Simulation summary

Task: estimate the r2SCAN result for Ca2 Ga5 Pd3 (Ibam).
Answer: cell volume (40 atoms) 747.2 Å³

Task: estimate the PBE+D3(BJ) result for 1T-TaS2 (P-3m1).
Answer: cell volume V (Z = 1) 55.41 Å³

Task: estimate the r2SCAN result for Al3 Cu4 Ga1 Y2 (Amm2).
Answer: conventional cell volume (20 atoms) 343.7 Å³

Q: What does r2SCAN give for Si2 V1 (I4/mmm)?
A: The volume of the conventional unit cell (Z = 2) is 75.30 Å³.

Task: estimate the PET-MAD-S 1.6 (machine-learned potential) result for Ta8Ga (Immm).
Answer: volume of the unit cell 318.6 Å³, number of atoms in the cell 18 and volume per atom 17.70 Å³

Task: estimate the GFN1-xTB (tight binding) result for As3 Ga7 N2 P2 (R3m).
Answer: conventional cell volume (hexagonal axes, 42 atoms) 855.4 Å³

Q: What does SCAN give for Hf1 In1 V2 (P4/mmm) (remark: not the ground state; doubtful)?
A: The unit-cell volume is 67.54 Å³, the number of formula units Z is 1 and the volume per atom is 16.89 Å³.

Q: What does r2SCANh give for rutile SnO2 (P42/mnm)?
A: The unit-cell volume (6 atoms) is 71.70 Å³.

Task: estimate the r2SCAN+rVV10 result for NiCoMnMo4B7N7Se2S6Cl6 (P-3).
Answer: cell volume 1137 Å³ and number of formula units Z 2

Q: What does r2SCAN give for B6 Dy5 Mo1 O18 (P-3)?
A: The unit cell volume (Z = 1) is 346.2 Å³.

Task: estimate the revPBE result for EuGe2-type CaSi2.
Answer: unit-cell volume 65.83 Å³ and number of formula units Z 1

Q: What does PBEsol give for C6 Ca2 Mg1 N6 O6 (R-3)?
A: The unit cell volume (hexagonal axes) is 627.5 Å³, the number of formula units Z is 3 and the volume per atom is 9.961 Å³.

Q: What does r2SCAN give for Ca1 Hf1 Ir1 (P4/nmm)?
A: The volume of the unit cell is 146.5 Å³, the number of formula units Z is 2 and the volume per atom is 24.42 Å³.

Task: estimate the LAK result for Fe1 Ni1 Sb2 Ti2 (I-42d).
Answer: unit cell volume 435.6 Å³ and number of formula units Z 4

Task: estimate the PBEsol result for Cd1 Se3 Te1 Zn3 (R3m).
Answer: conventional cell volume (hexagonal axes) 601.8 Å³, number of atoms in the cell 24 and volume per atom 25.08 Å³

Task: estimate the PET-MAD-S 1.6 (machine-learned potential) result for Cs4 Ge1 S6 Si1 (Cm).
Answer: unit cell volume 819.8 Å³, number of atoms in the cell 24 and volume per atom 34.16 Å³

Task: estimate the HISS+SOC result for Ba1 Cu4 Pt1 (P-6m2).
Answer: cell volume V 106.2 Å³ and number of formula units Z 1

Q: What does r2SCAN give for Ag4 Sc1 Zr3 (I4mm)?
A: The volume of the conventional unit cell is 319.5 Å³ and the number of formula units Z is 2.

Q: What does HSE06 give for CdPbP2 (I-42d)?
A: The volume of the unit cell is 429.5 Å³, the number of formula units Z is 4 and the volume per atom is 26.84 Å³.

Task: estimate the MACE-MPA-0 (machine-learned potential) result for Hg2 Pb1 Te4 Zn1 (Aem2).
Answer: cell volume V (Z = 4) 1222 Å³

Q: What does PET-OMat-S (machine-learned potential) give for NbCu2 (Fd-3m)?
A: The unit cell volume (24 atoms) is 333.6 Å³.

Task: estimate the MACE-MPA-0 (machine-learned potential) result for β-ThCl4.
Answer: unit-cell volume (20 atoms) 564.5 Å³

Task: estimate the r2SCAN+rVV10 result for Br1 H2 I1 Sr2 (P4mm).
Answer: unit-cell volume (Z = 1) 141.6 Å³ and volume per atom 23.60 Å³

Task: estimate the PET-MAD-S 1.6 (machine-learned potential) result for Mg2CdHgS2Se2 (Pmm2).
Answer: cell volume V 207.0 Å³ and number of formula units Z 1